We ran PET-OMAD-S (machine-learned potential) on Li$_{4}$HI$_{3}$ in Pm-3m and found that its bulk modulus is 23 GPa.